- intermetallic Ca2NiIr2 in Immm, no. 71: r2SCAN Ni quadrupolar coupling magnitude 13.5 MHz, highest nuclear quadrupole resonance frequency of nickel 7.78 MHz
- Ge1 Se1 Te1 in P2_1/m, no. 11: r2SCAN+rVV10 mean force-constant self-term for Ge 90 N/m, mean force-constant self-term for Te 74 N/m, mean force-constant self-term for Se 95 N/m
- intermetallic Ir2CoAl3 in P4/mmm, no. 123: PBEsol (remark: without LO-TO splitting) ω_max(Γ) 434 cm⁻¹
- thorium hafnium oxide ThHf2O6 in C2/m, no. 12, (1 0 -1) surface plane: r2SCAN surface energy σ 0.96 J/m^2
- interface of InAlAs (In content 81.25%) with In0.6875Al0.25Ga0.0625As0.9375P0.0625, pseudomorphic on InP(001): HSE06+SOC conduction band offset Ec(In0.6875Al0.25Ga0.0625As0.9375P0.0625) − Ec(In0.8125Al0.1875As) 0.126 eV, valence band offset Ev(In0.8125Al0.1875As) − Ev(In0.6875Al0.25Ga0.0625As0.9375P0.0625) 0.0953 eV, calculated band gap of In0.8125Al0.1875As 0.751 eV, calculated band gap of In0.6875Al0.25Ga0.0625As0.9375P0.0625 0.972 eV
- potassium nickel oxide KNiO2 in Pmmn, no. 59: r2SCAN+U shear modulus of elasticity 33 GPa, E-modulus 86 GPa
- C6H4CuN2O10 in C2/c, no. 15: HSE06 calculated direct gap Eg^dir 3.00 eV
- Al3 As2 Ga2 Sb3 in Imm2, no. 44: HSE06 conduction-band effective mass 0.12 m0